Simulation summary

[hybrid DFT (HSE06)] hafnium disulphide in Fd-3m, No. 227, Sc-on-Hf substitution (ScHf): (+1/−1) defect level above the top of the valence band = 0.19 eV, (+1/−1) defect level below the bottom of the conduction band = 1.25 eV
[DD-RSH-CAM] BaAsSe3 in P21/c, I on Se's site, site 4e at 0.36 0.5 0.27: (+1/0) defect level above the top of the valence band = 1.64 eV, (+1/0) defect level below the bottom of the conduction band = 1.22 eV, (0/−1) defect level above the top of the valence band = 1.68 eV, (0/−1) defect level below the bottom of the conduction band = 1.18 eV
[r²SCAN+rVV10 with HSE06 band edges] Ag2InGaTe4 in I-4, No. 82, Sn-on-In substitution (SnIn): (+1/0) defect level above the top of the valence band = 0.82 eV, (+1/0) defect level below the bottom of the conduction band = 0.31 eV
[r²SCAN with HSE06 band edges] Cu2MgSiSeS3 in Cm, No. 8, Si vacancy (VSi) (remark: further charges may be stable): (−3/−4) defect level above the top of the valence band = 2.57 eV, (−3/−4) defect level below the bottom of the conduction band = 0.11 eV